DFT results

LuCoO2 (R-3m); r2SCAN+U; average spin moment m_s per Co site including the moments it induces 2 Bohr magnetons